Compound & Space group & System & Functional & Remark & Result \\
\hline
Rb₂TbErSe₄ & P2/m, no. 10 & - & r2SCAN+rVV10 & 4f levels left out & energy above the hull (EAH) 1 meV atom⁻¹; density 5.65 g/cm^3 \\
Mg₂AlSi₂ & P1̄, no. 2 & - & r2SCAN & - & Al-site Vzz -1.06 ×10²¹ V/m²; electric field gradient asymmetry η at the aluminum nucleus 0.53; Al quadrupolar coupling constant CQ (absolute value) 3.76 MHz; max. NQR freq. (Al) 1.07 MHz \\
C₉H₁₂N₄O & P2₁, no. 4 & - & r2SCAN+rVV10 shifted to the HSE06 gap & - & nb(589 nm) 1.74; refractive index along a* (λ = 589 nm) 1.74; refractive index along the c axis at 589 nm 1.84 \\
Ge_Si substitutional impurity at the WSi₂(110)∥Si(001) interface & - & 1.12×10¹⁴ cm⁻² & HSE06 & an idealized interface; the same calculation in r2SCAN failed its lab check & segregation energy from bulk Si -0.12 eV; segregation energy from bulk WSi₂ -0.83 eV; dopant energy difference (WSi₂ interior minus Si interior) 0.71 eV; change in electron barrier height upon doping -0.01 eV \\
Ba₂InBiO₆ & Fm3̄m, no. 225 & - & B1WC & - & calculated direct gap Eg,dir 1.046 eV \\
γ-TiAl & P4/mmm & - & EAM (force field) & - & frequency of the lowest Γ-point optical mode (negative values denote imaginary frequencies) 161.1 cm^-1 \\
Sb₂Se₂Te & R3m, no. 160 & under uniaxial strain of -2.4% in the [11̄00] direction & HSE06+D3(BJ) & - & calculated direct gap Eg,dir 0.492 eV; strain energy per atom 3.616 meV atom⁻¹; stress along the uniaxial loading direction (positive for tension) -1.816 GPa \\
Ba₂SrIn₂O₆ & I4/mmm, no. 139 & - & r2SCAN & - & mean Bader basin volume V_Bader of Ba 24.2 Å³; mean Bader basin volume V_Bader of Sr 16.2 Å³; mean Bader basin volume V_Bader of In 13.0 Å³; mean Bader basin volume V_Bader of O 15.3 Å³ \\
BaZnOSe & Cmcm, no. 63 & temp. 300 K & r2SCAN & - & median phonon group velocity (heat-carrying modes, κ_max direction) 1.9 km s⁻¹; τ_median of heat carriers along the axis of largest κ 3.4 ps \\
Ga0.0625In0.9375As/Ga0.25Al0.75Sb heterostructure grown on Ga0.0625In0.9375As(110) & - & - & HSE06+SOC & - & ΔEc (Ga0.25Al0.75Sb relative to Ga0.0625In0.9375As) 1.294 eV; ΔEv (Ga0.0625In0.9375As relative to Ga0.25Al0.75Sb) -0.396 eV; calculated band gap of Ga0.0625In0.9375As 0.316 eV; calculated band gap of Ga0.25Al0.75Sb 1.215 eV \\
Fe3Mo2O9 & P21 & - & r2SCAN+U & - & E_form -1.74 eV per atom \\
Gd₅As₂O₁₀I & C2/m, no. 12 & temp. 300 K & r2SCAN & - & intragrain lattice thermal conductivity along a for a grain size of 100 nm 2.1 W/mK; lattice thermal conductivity κL of an individual 100 nm crystallite along the b axis 2.6 W/mK; c-axis κph within one 100 nm crystallite 1.4 W/mK \\